Simulation summary

* YSc3C3 in P213, (110) surface: r2SCAN+rVV10 surface ionization potential (semilocal DFT) 3.45 eV, surface semilocal EA 2.71 eV